Pd2ScY in Fm-3m / PBE / volume of the conventional unit cell: 320.6 Å³ / number of atoms in the cell: 16
Nb6FeRu in Pm-3 / PET-OMat-S (machine-learned potential) / volume of the conventional unit cell: 135.7 Å³ / number of atoms in the cell: 8
Cu2HgS4Si in Pc / HSE12s / volume of the conventional unit cell: 315.7 Å³ / number of atoms in the cell: 16
MgPt4Sc3 in P4/mmm / r²SCAN / volume of the conventional unit cell: 137.6 Å³ / number of atoms in the cell: 8
Ca2HfSe4 in I4/mmm / SevenNet-l3i5 (machine-learned potential) / volume of the conventional unit cell: 397.6 Å³ / number of formula units Z: 2
zinc antimonite in P42/mbc / HSE06 / volume of the conventional unit cell: 442.1 Å³ / number of formula units Z: 4
MoO9Te2 in Cmmm / PBEsol (remark: doubtful) / volume of the conventional unit cell (24 atoms): 353.6 Å³ / volume per atom: 14.73 Å³
Sc2IrAuC in P4/mmm / r²SCAN / volume of the conventional unit cell: 81.35 Å³ / number of formula units Z: 1
ScTiCu4SiAl in P4/mmm / PBEsol / volume of the conventional unit cell (8 atoms): 107.3 Å³ / volume per atom: 13.41 Å³
Tb10Mn6In3Al in R3 / PBE / volume of the conventional unit cell (hexagonal axes): 1454 Å³ / number of formula units Z: 3
AsCdSbSn in I212121 / r²SCAN+rVV10 / volume of the conventional unit cell (Z = 4): 497.4 Å³
C16CdCo15O48 in R-3 / r²SCAN+U / volume of the conventional unit cell (hexagonal axes, 240 atoms): 2280 Å³ / volume per atom: 9.500 Å³